First-principles data

## Sr4MnN4 in Pnma
r2SCAN results
total magnetic moment: 0.00 μB/formula unit

## Li6PdV2F18 in C2
r2SCAN results
remark: another spin order may be lower
total magnetic moment: 2.00 μB/formula unit

## Tm3Co4Ni3B2 in C2/m
PBE results
remark: 4f moments left out
total magnetic moment: 0.00 μB/formula unit

## ScVO2Br2 in Pmm2
HISS results
remark: other calculations of this phase find no net moment
total magnetic moment: 2.00 μB/formula unit

## LiCu3Zr2O6 in C2/m
r2SCAN results
total magnetic moment: 0.00 μB/formula unit

## Ti6O3Te4I2 in Immm
r2SCAN+D4 results
total magnetic moment: 0.12 μB/formula unit

## Sr2RhZn in R3m
r2SCAN results
total magnetic moment: 0.00 μB/formula unit

## HfZr5N3 in Cmmm
r2SCAN+rVV10 results
total magnetic moment: 0.00 μB/formula unit

## CoNi2 in Immm
r2SCAN results
total magnetic moment: 3.3 μB/formula unit

## CdZrF6 in R-3
r2SCAN results
total magnetic moment: 0.00 μB/formula unit

## MgLa2FeO6 in C2/m
SCAN results
remark: other calculations of this phase find no net moment
total magnetic moment: 2.0 μB/formula unit

## theta-Al2O3 in C2/m
PBEsol results
total magnetic moment: 0.00 μB/formula unit

## PtCOCl2 in P21/c
r2SCAN+D4 results
total magnetic moment: 0.00 μB/formula unit

## SrSn3Se4 in Pm
optB86b-vdW results
total magnetic moment: 0.00 μB/formula unit

## Li3V(PO4)2 in P-1
r2SCAN+U results
total magnetic moment: 0.00 μB/formula unit

## BaNi2Si2 in Cmcm
r2SCAN results
total magnetic moment: 0.00 μB/formula unit

## Rb2CuInCl6 in P-3m1
r2SCAN+rVV10 results
total magnetic moment: 0.00 μB/formula unit

## TiMoF6 in C2/m
r2SCAN+U results
total magnetic moment: 0.00 μB/formula unit

## Ba2CdO3 in Immm
r2SCAN results
total magnetic moment: 0.00 μB/formula unit

## Cs2KCdCl5 in Pmc2_1
r2SCAN+rVV10 results
total magnetic moment: 0.00 μB/formula unit

## Rb7GaP8O24 in P1
r2SCAN+rVV10 results
total magnetic moment: 0.00 μB/formula unit

## KPrS2 in R-3m
MS0 results
remark: other calculations of this phase find no net moment
total magnetic moment: 2.0 μB/formula unit

## Ti4NH3 in Pm-3m
PBE results
total magnetic moment: 0.00 μB/formula unit

## TlMgCl3 in Pnma
r2SCAN+rVV10 results
total magnetic moment: 0.00 μB/formula unit